Calculated properties

C<sub>4</sub>H<sub>14</sub>N<sub>2</sub>O<sub>11</sub>S<sub>2</sub>U (space group C2/c) by r2SCAN+rVV10 -> elastic constant (C44) 14.3 GPa, elastic constant (C55) 17.1 GPa, elastic constant (C66) 11.6 GPa, elastic constant (C15) -7.1 GPa, elastic constant (C25) -4.4 GPa, elastic constant (C35) -20.1 GPa
La4Sb2AsSe (space group P2/m) by r2SCAN+rVV10 -> elastic constant (C46) 20.1 GPa
CuZn2SeO6 (space group C2/c) by DFT-r2SCAN -> elastic constant (C44) 67.0 GPa, elastic constant (C55) 41.0 GPa, elastic constant (C66) 24.5 GPa, elastic constant (C15) 2.5 GPa, elastic constant (C25) 20.5 GPa, elastic constant (C35) -13.7 GPa
Pb<sub>3</sub>Li<sub>8</sub> (space group R-3m) by DFT-r2SCAN -> elastic constant (C11) 68.1 GPa, elastic constant (C12) 13.8 GPa, elastic constant (C13) -1.5 GPa, elastic constant (C33) 88.4 GPa, elastic constant (C44) 18.5 GPa, elastic constant (C14) -13.0 GPa
Ba2Pt4Zn3Ge (space group P-4m2) by DFT-r2SCAN (remark: elastically unstable) -> elastic constant (C11) 116 GPa, elastic constant (C12) 44.6 GPa, elastic constant (C13) 86.0 GPa, elastic constant (C33) 122 GPa, elastic constant (C44) 32.0 GPa, elastic constant (C66) -13.8 GPa
Ni<sub>13</sub>Co<sub>3</sub> (space group Amm2) by DFT-r2SCAN -> elastic constant (C44) 66.9 GPa, elastic constant (C55) 94.0 GPa, elastic constant (C66) 61.9 GPa
Ca3Ni4In2 (space group C2/m) by DFT-r2SCAN -> elastic constant (C44) 33.1 GPa, elastic constant (C55) 18.7 GPa, elastic constant (C66) 23.0 GPa, elastic constant (C15) -3.7 GPa, elastic constant (C25) 13.1 GPa, elastic constant (C35) 8.1 GPa
Nb<sub>4</sub>CoC<sub>2</sub>S<sub>4</sub> (space group P2/m) by DFT-r2SCAN -> elastic constant (C46) -20.3 GPa